Simulation summary

| formula | space group | system | functional | remark | result |
|---|---|---|---|---|---|
| InCuO | Cmme | - | GGA-PBEsol | - | D(E) averaged from about 0.2 eV below to about 0.2 eV above EF 0.111 states/eV per atom |
| NiRuAs4 | P2/m | - | r²SCAN | metallic, and in good metals electrons carry most of the heat | Pugh's ratio B/G 1.81; longitudinal sound velocity 5.50 km/s; S-wave velocity VS 3.10 km/s; average sound velocity 3.45 km/s; Debye temperature 403 K; minimum lattice thermal conductivity κ_min 1.0 W m⁻¹ K⁻¹ |
| InPt₆Y | P4/mmm, #123 | - | r²SCAN | - | N(EF) 0.73 per eV per atom |
| Zn₂CdBeS₄ | R3m, #160 | - | r2SCAN+D3(BJ)-ATM | - | hole effective mass (harmonic mean over directions) 0.575 m₀ |
| PbBaI | R3̄m, #166 | +2% uniaxial strain along [11-20] | r2SCAN+D3(BJ) | - | wavenumber of the lowest-lying optical phonon at the Brillouin zone centre (negative if imaginary) 35.91 cm-1 |
| RuTa₂Ti | Immm, #71 | - | GGA-PBEsol | - | mean atomic volume 16.0 Å³ per atom |
| ScYN₂ | R3̄m, #166 | - | r2SCANh, of the electrons alone, at long wavelengths | - | Δn 0.011; refractive index n 2.952 |
| Al₃Sc₂Y₃O₁₂ | Ia3̄d, #230 | - | r²SCAN | - | Pugh's ratio B/G 1.87; longitudinal sound velocity 8.12 km/s; S-wave velocity VS 4.54 km/s; average sound velocity 5.05 km/s; Debye temperature 662 K; minimum lattice thermal conductivity κ_min 1.9 W m⁻¹ K⁻¹ |
| cubic Laves phase Be₂Nb | - | - | r²SCAN | - | K0 159 GPa |
| MgYAlSn2 | P3m1 | - | PET-OMat-S (machine-learned potential) | - | wavenumber of the lowest-lying optical phonon at the Brillouin zone centre (negative if imaginary) 75.48 cm-1 |
| SnHfO₄ | Pmn2₁, #31 | +1% uniaxial strain along [001] | r²SCAN | - | mean atomic volume 12.3 Å³ per atom |
| K2NaScCl6 | P21/c | - | r2SCAN+rVV10 | - | mean atomic volume 25.9 Å³ per atom |